LiCaPb (P-6m2) by time-dependent r2SCAN => main EELS peak energy (TDDFT) 11.7 eV